First-principles data

Ni2PdCu9 (space group P4/mmm, tetragonal) was studied in r²SCAN, where its E above hull equals 26 meV per atom, its cohesive energy (E_coh) equals 4.05 eV per atom, its total DOS at the Fermi energy equals 0.44 per eV per atom, its Sommerfeld parameter γ from the bare DOS at EF equals 12.4 mJ/(mol K²) and its D_calc equals 9.53 g/cm^3.
RhInSb (space group F-43m, cubic) was studied in r²SCAN, where its E above hull equals 46 meV per atom, its cohesive energy (E_coh) equals 3.89 eV per atom, its total DOS at the Fermi energy equals 0.41 per eV per atom, its Sommerfeld parameter γ from the bare DOS at EF equals 2.91 mJ/(mol K²), its D_calc equals 8.81 g/cm^3 and its formation energy with SOC equals -0.424 eV per atom.
Sr2NiRuGa6 (space group C2/m) was studied in r²SCAN, where its E above hull equals 86 meV per atom, its cohesive energy (E_coh) equals 3.60 eV per atom, its total DOS at the Fermi energy equals 0.46 per eV per atom, its Sommerfeld parameter γ from the bare DOS at EF equals 10.8 mJ/(mol K²) and its D_calc equals 6.13 g/cm^3.
Within r2SCAN+rVV10, CsTlBr4 (space group P2_12_12_1, orthorhombic) is found to have a Cv(50 K) of 100.2 J/(mol K), a Cv(100 K) of 129.0 J/(mol K), a Cv(200 K) of 143.4 J/(mol K), a Cv(298 K) of 147.0 J/(mol K), a Cv(600 K) of 148.8 J/(mol K) and a Cv(1000 K) of 149.4 J/(mol K).
YSc2Te4 (space group C2/m, monoclinic) was studied in r2SCAN+rVV10, where its E above hull equals 27 meV per atom, its cohesive energy (E_coh) equals 4.76 eV per atom, its total DOS at the Fermi energy equals 0.51 per eV per atom, its Sommerfeld parameter γ from the bare DOS at EF equals 8.40 mJ/(mol K²), its D_calc equals 5.38 g/cm^3 and its formation energy with SOC equals -1.496 eV per atom.
Within PBEsol+DMFT, Mn3Pt (space group Pm-3m) is found to have an electronic heat capacity coefficient of 54.04 mJ/(mol K²).
Within r²SCAN, Y3RuRh2 (space group Cmmm, orthorhombic) is found to have an E above hull of 0.0 meV per atom, a cohesive energy (E_coh) of 5.63 eV per atom, a total DOS at the Fermi energy of 0.35 per eV per atom, a Sommerfeld parameter γ from the bare DOS at EF of 4.98 mJ/(mol K²) and a D_calc of 8.03 g/cm^3.
Zn4MnSe4S (space group Imm2, orthorhombic) was studied in r²SCAN, where its Cv(50 K) equals 78 J/(mol K), its Cv(100 K) equals 159 J/(mol K), its Cv(200 K) equals 219 J/(mol K), its Cv(298 K) equals 235 J/(mol K), its Cv(600 K) equals 246 J/(mol K) and its Cv(1000 K) equals 248 J/(mol K).